When H_{C} in 4H-SiC in P6_3mc (2a (0, 0, 0.19)) is calculated with HSE, the lattice relaxation energy for hole capture by the 0 charge state is 0.42 eV, the avg. phonon energy (h⁺ capture at q = 0) is 80 meV, the lower-bound estimate of the Huang–Rhys parameter S for hole trapping in charge state 0 is 5.2, the ΔEb (classical, nonradiative hole capture, q = 0) is 1.48 eV, the luminescence band maximum for radiative capture of a hole by the defect with charge 0 is 1.57 eV and the spectral width of the emission at room temperature (h⁺ capture, initial q = 0) is 0.45 eV. We ran r²SCAN with HSE06 band edges on Co vacancy in CoNbO4 in C2/m and found that its lattice relaxation energy for hole capture by the -2 charge state is 0.07 eV and its spectral width of the emission at room temperature (h⁺ capture, initial q = -2) is 0.14 eV. When interstitial S in 1T-HfS2 in P-3m1 is calculated with r²SCAN+rVV10 with HSE06 band edges, the lattice relaxation energy for electron capture by the +2 charge state is 0.98 eV, the ⟨ħω⟩ (e⁻ capture, initial q = +2) is 20 meV and the classical barrier for nonradiative electron capture in the +2 charge state is 0.01 eV. When V_{Pt} in RbPt2S3 in R-3m (reduced coordinates (0.5, 0, 0), position 9e) is calculated with r²SCAN with HSE06 band edges (remark: further charges may be stable), the lattice relaxation energy for electron capture by the 0 charge state is 0.89 eV, the ⟨ħω⟩ (e⁻ capture, initial q = 0) is 20 meV, the lower bound on the Huang–Rhys factor S for electron capture in charge state 0 is 44.4 and the classical barrier for nonradiative electron capture in the 0 charge state is 0.01 eV. When Ga_{W} in 2H-WS2 is calculated with HSE (remark: further charges may be stable), the lattice relaxation energy for electron capture by the 0 charge state is 0.06 eV, the emission peak energy for radiative electron capture in charge state 0 is 1.03 eV and the full width at half maximum of the emission band at room temperature for electron capture at charge 0 is 0.13 eV. We ran DD-RSH-CAM on Nb on Te's site in alpha-TeO2 in P41212 and found that its lattice relaxation energy for hole capture by the 0 charge state is 1.41 eV, its avg. phonon energy (h⁺ capture at q = 0) is 74 meV, its lower-bound estimate of the Huang–Rhys parameter S for hole trapping in charge state 0 is 18.9, its ΔEb (classical, nonradiative hole capture, q = 0) is 0.55 eV and its luminescence band maximum for radiative capture of a hole by the defect with charge 0 is 1.76 eV.